DFT results

r2SCAN+rVV10 predicts that Sr<sub>3</sub>Pb<sub>2</sub>SnSe<sub>6</sub> (C2/m) has a volume of 29.6 Å³/atom.

hybrid DFT (HSE06) predicts that La<sub>3</sub>Y<sub>3</sub>Au<sub>4</sub>Zn<sub>2</sub> (I4/mmm) has a volume of 25.2 Å³/atom.

DFT-PBEsol predicts that Ag<sub>3</sub>CuRu<sub>2</sub> (Amm2) ((001) biaxial strain, ε = +1.5%) has a volume of 15.0 Å³/atom.

r2SCAN+rVV10 gives Ni3GaP3 (Amm2) a volume of 14.5 Å³/atom.

r2SCAN+SOC predicts that YN<sub>2</sub> (C2/c) has a volume of 12.6 Å³/atom.

DFT (r2SCAN) gives ordered Sc<sub>0.25</sub>Al<sub>0.75</sub>N (Amm2) a volume of 11.4 Å³/atom.

DFT (r2SCAN) gives Cu<sub>2</sub>HgSiTe<sub>4</sub> (I-4) a volume of 28.1 Å³/atom.

DFT-PBEsol gives NbCo<sub>3</sub>Si<sub>2</sub> (P4/mmm) a volume of 11.4 Å³/atom.

DFT (r2SCAN) predicts that Na<sub>3</sub>In<sub>3</sub>IrO<sub>8</sub> (R-3m) has a volume of 12.9 Å³/atom.

DFT (r2SCAN) predicts that HoPaN<sub>2</sub>Se (I4mm) has a volume of 18.2 Å³/atom.

DFT (r2SCAN) gives Sn<sub>2</sub>Si (P-1) a volume of 30.1 Å³/atom.

DFT (r2SCAN) predicts that RhInSn (F-43m) has a volume of 21.0 Å³/atom.